Calculated properties

Au₅In₄Ge (space group P1) by r2SCAN → elastic constant C24 -8.1 GPa, elastic constant C25 -0.1 GPa, elastic constant C26 1.2 GPa, elastic constant C34 4.0 GPa, elastic constant C35 2.0 GPa, elastic constant C36 -2.0 GPa
K2Be2Si6O15 (space group Cmc21) by r2SCAN (remark: signs depend on the cell's orientation) → electronic contribution to the Pockels coefficient r23 -0.09 pm/V, electronic contribution to the Pockels coefficient r51 0.01 pm/V, electronic contribution to the Pockels coefficient r13 0.01 pm/V, electronic contribution to the Pockels coefficient r42 -0.09 pm/V, electronic contribution to the Pockels coefficient r33 -0.01 pm/V
Ca₂Ru₂Al₂B (space group I4/mmm) by r2SCAN → ρ_calc 4.24 g/cm³, decomposition energy (negative if stable) 16 meV per atom, cohesive energy Ec 4.79 eV/atom, DOS at EF 0.45 per eV per atom
Si (100) [Fd3̄m]/BiCuS₂ (001) [Pnma] junction by r2SCAN+rVV10 → shortest interfacial contact distance 2.29 Å, potential step due to the interface dipole -0.31 eV